compound; symmetry; functional; remark; result
trigonal InAlPSb; P3m1; PBE0-1/3; -; cell volume V (4 atoms) 108.0 Å³
ScLiHfSe4; Imma; DFT-PBEsol; -; cell volume V (Z = 4) 660.9 Å³
tetragonal Sr2ZrRuO6; P4/mmm; MACE-MPA-0 (machine-learned potential); not the ground state; "cell volume V 137.8 Å³; number of formula units Z 1; volume per atom 13.78 Å³"
beta-HgS; F-43m; Stillinger-Weber (force field); -; "cell volume V 201.0 Å³; number of atoms in the cell 8; volume per atom 25.13 Å³"
orthorhombic TlTiWO5F; Ima2; DFT (r2SCAN); -; "cell volume V (Z = 4) 553.3 Å³; volume per atom 15.37 Å³"
triclinic NiCr3P6Te2O24; P1; r2SCAN+U; -; "cell volume V (Z = 1) 450.0 Å³; volume per atom 12.50 Å³"
monoclinic Ga3Nb3N8; Pm; DFT-PBE; -; "cell volume V 200.7 Å³; number of formula units Z 1"
orthorhombic hafnium germanate; Cmmm; DFT-PBEsol; -; "cell volume V 131.1 Å³; number of atoms in the cell 12"
monoclinic InVTe3; C2/c; r2SCAN+rVV10; -; "cell volume V 1201 Å³; number of atoms in the cell 40"
Li8SnO6; R-3; DFT (r2SCAN); -; "cell volume V (hexagonal axes) 390.6 Å³; number of atoms in the cell 45; volume per atom 8.680 Å³"
trigonal Ti2WN3; P-3m1; MACE-MPA-0 (machine-learned potential); -; cell volume V (Z = 1) 58.58 Å³
tetragonal MgAu2Zn; P4/mmm; r2SCAN+SOC; -; "cell volume V 65.36 Å³; number of formula units Z 1"